DFT results

| Crystal | Symmetry | Theory | Result |
|---|---|---|---|
| orthorhombic LuSAt | Pmmn | r2SCAN+rVV10 | in-plane electron effective mass 0.74 mₑ; electron DOS effective mass 2.1 mₑ; conduction-band effective DOS at 300 K 7.4e+19 cm^-3; energy distance from the lowest conduction band to the next 0.17 eV; valence-band hole effective mass 0.44 mₑ; in-plane effective mass of holes 0.34 mₑ |
| monoclinic AuLiBr4 | P2_1/c | r2SCAN+rVV10 | in-plane electron effective mass 1.2 mₑ; electron DOS effective mass 1.3 mₑ; conduction-band effective DOS at 300 K 3.9e+19 cm^-3; energy distance from the lowest conduction band to the next 0.51 eV; valence-band hole effective mass 1.5 mₑ; in-plane effective mass of holes 1.2 mₑ |
| monoclinic GdPSeS3 | P2_1/m | r2SCAN+rVV10 | in-plane electron effective mass 0.99 mₑ; electron DOS effective mass 2.4 mₑ; conduction-band effective DOS at 300 K 9.1e+19 cm^-3; gap to the next-higher conduction band in the same spin channel 0.20 eV; valence-band hole effective mass 0.75 mₑ; in-plane effective mass of holes 0.60 mₑ |
| triclinic MnSb2F12 | P-1 | r2SCAN+U+rVV10 | in-plane electron effective mass 0.76 mₑ; electron DOS effective mass 0.75 mₑ; conduction-band effective DOS at 300 K 1.6e+19 cm^-3; gap to the next-higher conduction band in the same spin channel 0.90 eV; valence-band hole effective mass 37 mₑ; in-plane effective mass of holes 25 mₑ |
| monoclinic SnBiTlS3 | P2_1/m | r2SCAN+rVV10 | in-plane electron effective mass 0.23 mₑ; electron DOS effective mass 0.36 mₑ; conduction-band effective DOS at 300 K 5.4e+18 cm^-3; energy distance from the lowest conduction band to the next 0.31 eV; valence-band hole effective mass 0.38 mₑ; in-plane effective mass of holes 0.29 mₑ |
| orthorhombic C8H16B2CaN4 | Ccce | r2SCAN+rVV10 | in-plane electron effective mass 8.0 mₑ; electron DOS effective mass 4.3 mₑ; conduction-band effective DOS at 300 K 2.3e+20 cm^-3; energy distance from the lowest conduction band to the next 0.00 eV; valence-band hole effective mass 3.8 mₑ; in-plane effective mass of holes 3.9 mₑ |
| monoclinic K2NH5 | Cm | r2SCAN+rVV10 | in-plane electron effective mass 1.4 mₑ; electron DOS effective mass 2.0 mₑ; conduction-band effective DOS at 300 K 7e+19 cm^-3; energy distance from the lowest conduction band to the next 1.51 eV; valence-band hole effective mass 1.9 mₑ; in-plane effective mass of holes 1.6 mₑ |
| orthorhombic C12H18AgN5O3S | Pmn2_1 | r2SCAN+rVV10 | in-plane electron effective mass 3.8 mₑ; electron DOS effective mass 8.6 mₑ; conduction-band effective DOS at 300 K 6.4e+20 cm^-3; energy distance from the lowest conduction band to the next 0.00 eV; valence-band hole effective mass 13 mₑ; in-plane effective mass of holes 11 mₑ |
| monoclinic UOBr2 | Cm | r2SCAN+rVV10 | in-plane electron effective mass 7.0 mₑ; electron DOS effective mass 11 mₑ; conduction-band effective DOS at 300 K 9e+20 cm^-3; gap to the next-higher conduction band in the same spin channel 0.00 eV; energy offset to the CBM of the other spin channel 0.72 eV; valence-band hole effective mass 8.2 mₑ |
| monoclinic AlBi2Te2BrCl4 | C2/c | r2SCAN+rVV10 | in-plane electron effective mass 0.16 mₑ; electron DOS effective mass 0.75 mₑ; conduction-band effective DOS at 300 K 1.6e+19 cm^-3; energy distance from the lowest conduction band to the next 0.46 eV; valence-band hole effective mass 0.97 mₑ; in-plane effective mass of holes 0.65 mₑ |